r2SCAN shifted to the HSE06 gap predicts that cubic MnV4S8 (space group F-43m, #216) has a long-wavelength limit of the optical refractive index n∞ of 3.45, an electronic contribution to the dielectric constant of 11.9, a RI at 589 nm of 4.01, a photon energy at which the direct absorption coefficient reaches 1 μm⁻¹ of 1.31 eV, a calculated absorption onset relative to the band gap of 0.10 eV and a photon energy at which the direct absorption coefficient reaches 10 μm⁻¹ of 1.48 eV. r2SCAN+rVV10 shifted to the HSE06 gap predicts that monoclinic Rb2AcSbTe4 (space group P2/m, #10) has a long-wavelength limit of the optical refractive index n∞ of 2.87, an electronic contribution to the dielectric constant of 8.25, a RI at 589 nm of 3.72, a long-wavelength birefringence of 0.344, a Δn at 589 nm of 1.015 and a photon energy at which the direct absorption coefficient reaches 1 μm⁻¹ of 2.02 eV. r2SCAN+rVV10 shifted to the HSE06 gap predicts that rhombohedral ordered Cs0.5Rb0.125K0.375H (space group R-3m, #166) has a long-wavelength limit of the optical refractive index n∞ of 1.67, an electronic contribution to the dielectric constant of 2.77, a RI at 589 nm of 1.72, a long-wavelength birefringence of 0.004, a Δn at 589 nm of 0.004 and a reciprocal dispersive power of 16. r2SCAN shifted to the HSE06 gap gives orthorhombic PbPuO4 (space group Pbcm, #57) a long-wavelength limit of the optical refractive index n∞ of 2.46, an electronic contribution to the dielectric constant of 6.05, a RI at 589 nm of 3.02, a long-wavelength birefringence of 0.043, a Δn at 589 nm of 0.700 and a photon energy at which the direct absorption coefficient reaches 1 μm⁻¹ of 2.08 eV. r2SCAN+U shifted to the HSE06 gap predicts that Tl2ZnFeF6 (space group Immm) has a long-wavelength limit of the optical refractive index n∞ of 1.83, an electronic contribution to the dielectric constant of 3.34, a RI at 589 nm of 1.87, a long-wavelength birefringence of 0.007, a Δn at 589 nm of 0.007 and a reciprocal dispersive power of 32. r2SCAN shifted to the HSE06 gap gives triclinic RbNTeO3F4 (space group P-1, #2) a long-wavelength limit of the optical refractive index n∞ of 1.59, an electronic contribution to the dielectric constant of 2.52, a RI at 589 nm of 1.61, a long-wavelength birefringence of 0.140, a Δn at 589 nm of 0.153 and a reciprocal dispersive power of 41. r2SCAN+rVV10 shifted to the HSE06 gap predicts that monoclinic Pb2SnS2Cl2 (space group C2/m, #12) has a long-wavelength limit of the optical refractive index n∞ of 2.58, an electronic contribution to the dielectric constant of 6.65, a RI at 589 nm of 2.86, a long-wavelength birefringence of 0.295, a Δn at 589 nm of 0.539 and a photon energy at which the direct absorption coefficient reaches 1 μm⁻¹ of 1.86 eV. r2SCAN shifted to the HSE06 gap with spin–orbit coupling predicts that monoclinic Bi4V2O11 (space group Cm, #8) has a long-wavelength limit of the optical refractive index n∞ of 2.28, an electronic contribution to the dielectric constant of 5.21, a RI at 589 nm of 2.38, a long-wavelength birefringence of 0.024, a Δn at 589 nm of 0.019 and a reciprocal dispersive power of 17. When Bi2VO5.5 (alloy) is measured, the refractive index is 2.4 (film, at 532 nm). r2SCAN+U shifted to the HSE06 gap gives triclinic Na2FeU2(C2O4)6·4H2O (space group P-1, #2) a long-wavelength limit of the optical refractive index n∞ of 1.70, an electronic contribution to the dielectric constant of 2.89, a RI at 589 nm of 1.74, a long-wavelength birefringence of 0.080, a Δn at 589 nm of 0.095 and a photon energy at which the direct absorption coefficient reaches 1 μm⁻¹ of 2.98 eV. r2SCAN shifted to the HSE06 gap gives rhombohedral Rb2CaP2O6 (space group R-3m, #166) a long-wavelength limit of the optical refractive index n∞ of 1.65, an electronic contribution to the dielectric constant of 2.72, a RI at 589 nm of 1.67, a long-wavelength birefringence of 0.014, a Δn at 589 nm of 0.013 and a reciprocal dispersive power of 63. r2SCAN+rVV10 shifted to the HSE06 gap gives tetragonal Rb2MnSiTe4 (space group I-42m, #121) a long-wavelength limit of the optical refractive index n∞ of 2.43, an electronic contribution to the dielectric constant of 5.92, a RI at 589 nm of 2.68, a long-wavelength birefringence of 0.239, a Δn at 589 nm of 0.324 and a photon energy at which the direct absorption coefficient reaches 1 μm⁻¹ of 2.36 eV. r2SCAN shifted to the HSE06 gap gives Al2GeO5 (space group Pnnm) a long-wavelength limit of the optical refractive index n∞ of 1.65, an electronic contribution to the dielectric constant of 2.74, a RI at 589 nm of 1.67, a long-wavelength birefringence of 0.011, a Δn at 589 nm of 0.012 and a reciprocal dispersive power of 68.